Calculated properties

* NdAgPb (P63mc): DFT (r2SCAN) formation energy per atom -0.58 eV atom⁻¹
* Ti2SnO5 (P2_1/c, No. 14): r2SCAN+rVV10 theoretical E_gap 1.56 eV